orthorhombic Ag4Al9Sc11 (space group Cmmm, No. 65) | r2SCAN | magnetic moment per formula unit 0.00 μB
La2NiSnO6 (space group P21/c) | PBE (remark: other calculations of this phase find no net moment) | magnetic moment per formula unit 2.0 μB
cubic AuNSc3Zn2 (space group Fd-3m, No. 227) | r2SCAN | magnetic moment per formula unit 0.00 μB
tetragonal AgB2CoEr (space group I-4m2, No. 119) | r2SCAN (remark: another spin order may be lower) | magnetic moment per formula unit 4.03 μB
trigonal Mg2O9Sc2Ti2 (space group P-3c1, No. 165) | r²SCAN+U+rVV10 | magnetic moment per formula unit 0.00 μB
cubic copper(II) sulphide (space group F-43m, No. 216) | r2SCAN | magnetic moment per formula unit 0.00 μB
cubic NiSiZn (space group F-43m, No. 216) | r2SCAN | magnetic moment per formula unit 0.00 μB
orthorhombic Fe2MnNi8Pt (space group Pmm2, No. 25) | PBEsol (remark: another spin order may be lower) | magnetic moment per formula unit 14.26 μB
monoclinic LiSSeV (space group Cm, No. 8) | RPBE | magnetic moment per formula unit 0.00 μB
VW3 (space group Fm-3m) | r2SCAN | magnetic moment per formula unit 0.00 μB
orthorhombic zinc monoarsenide | r²SCANh | magnetic moment per formula unit 0.00 μB
Li2NbO2F (space group P63/mmc) | r2SCAN | magnetic moment per formula unit 0.00 μB